r²SCAN gives ZrCuTlF₇ [Cmcm] a net magnetic moment of 0.0 μB per atom. GGA-PBEsol gives Au₃Pd₃Mn₂ [Pmmm] a net magnetic moment of 1.1 μB per atom. r²SCAN gives Mn₇S₂Te₅ [R3m] (on the lattice of Zn7S2Te5) a net magnetic moment of 2.5 μB per atom. r²SCAN gives Sc₇Ge₂Te₂ [Imm2] a net magnetic moment of 0.0 μB per atom.